First-principles data

According to r2SCAN+rVV10, BaPd (010) (Cmcm)/HfW₂ (111) (Fd-3m), fit 2 has a work of separation of 2.46 J/m², a shortest distance across of 2.71 Å and a contact potential of -2.96 eV.
According to r2SCAN+rVV10, P63/mcm Ta5N6(0001) on Pnma GeSe(100) (remark: this method failed a lab check: work of separation) has a work of separation of 2.01 J/m².
According to r2SCAN+rVV10, NiWO₄ (120) (P2/c)/ZrO₂ (110) (Fm-3m) has a work of separation of 1.72 J/m², a shortest distance across of 1.92 Å and an interface dipole of 1.78 eV.
At the r2SCAN+rVV10 level, HoHg (110) (Pm-3m)/La₂Zr₂O₇ (110) (Fd-3m) (remark: this method failed a lab check: work of separation) shows a work of separation of 1.32 J/m².
At the r2SCAN+rVV10 level, Nb₃Se₄ (10-10) (P6₃/m)/V₂AlC (0001) (P6₃/mmc) shows a work of separation of 2.47 J/m², a shortest distance across of 2.34 Å and a contact potential of 0.13 eV.
At the r2SCAN+rVV10 level, LiBr (100) (Fm-3m)/La₂GeI₂ (0001) (R-3m), fit 2 shows a work of separation of 0.198 J/m², a shortest distance across of 3.49 Å and an interface dipole of 0.274 eV.
According to r2SCAN+rVV10, Ibam SiS2(110) on C2/m AlNbO4(001) has a work of separation of 0.211 J/m², a shortest distance across of 2.91 Å and an interface dipole of -0.223 eV.
According to r2SCAN+rVV10, NbAs₂ (20-1) (C2/m)/TaAs₂ (20-1) (C2/m), fit 3 has a work of separation of 2.23 J/m², a shortest distance across of 2.49 Å and a contact potential of 0.0286 eV.
At the r2SCAN+rVV10 level, AlSb (110) (F-43m)/AgGaTe₂ (110) (I-42d), fit 3 shows a work of separation of 0.57 J/m², a shortest distance across of 2.42 Å and an interface dipole of 0.00 eV.
At the r2SCAN+rVV10 level, LiF (100) (Fm-3m)/Rb₂PtS₂ (011) (Immm) shows a work of separation of 0.308 J/m², a shortest distance across of 2.83 Å and an interface dipole of 0.310 eV.
At the r2SCAN+rVV10 level, Ti₅Si₄ (101) (P4₁2₁2)/TaSi₂ (10-10) (P6₄22) shows a work of separation of 3.60 J/m², a shortest distance across of 2.36 Å and a contact potential of 0.639 eV.
At the r2SCAN+rVV10 level, MgPdF₆ (0001) (R-3)/SiO₂ (101) (I-42d) shows a work of separation of 0.340 J/m² and a shortest distance across of 1.58 Å.
At the r2SCAN+rVV10 level, LiCl (100) (Fm-3m)/C (100) (Fd-3m), fit 2 shows a work of separation of 0.254 J/m², a shortest distance across of 3.31 Å and an interface dipole of -0.103 eV.
At the r2SCAN+rVV10 level, TiSi (210) (Pnma)/Si₂N₂O (110) (Cmc2₁) (remark: this method failed a lab check: work of separation) shows a work of separation of 2.05 J/m².
According to r2SCAN+rVV10, TiO2-ended SrTiO₃ (001) with an Au (111) overlayer (remark: this method failed a lab check: a work of adhesion's change between two substrates) has a work of separation of 0.88 J/m², a work of adhesion (at most twice the metal's surface energy) of 0.88 J/m² and a contact angle of 107 degrees.
At the r2SCAN+rVV10 level, VH₂ (110) (Fm-3m)/AgYTe₂ (100) (P-42₁m) (remark: this method failed a lab check: work of separation) shows a work of separation of 0.861 J/m².
According to r2SCAN+rVV10, AgTaF₆ (001) (P4₂/mcm)/Al₂O₃ (01-12) (R-3c) has a work of separation of 1.04 J/m², a shortest distance across of 1.99 Å and an interface dipole of -1.43 eV.
At the r2SCAN+rVV10 level, Pm-3m TlCl(110) on P21/c Sr2B2O5(001) shows a work of separation of 0.83 J/m², a shortest distance across of 2.65 Å and an interface dipole of 1.10 eV.
According to r2SCAN+rVV10, Pm-3m FeCo(110) on Pnnm OsSb2(010) (remark: this method failed a lab check: work of separation) has a work of separation of 2.39 J/m².
At the r2SCAN+rVV10 level, ZnSe₂ (100) (Pa-3)/GaN (100) (F-43m) shows a work of separation of 2.77 J/m², a shortest distance across of 2.05 Å and an interface dipole of -1.39 eV.
According to r2SCAN+rVV10, Cu₃Sn (100) (Pmmn)/Pd₂Si (11-21) (P-62m) has a work of separation of 2.68 J/m², a shortest distance across of 2.34 Å and a contact potential of -0.36 eV.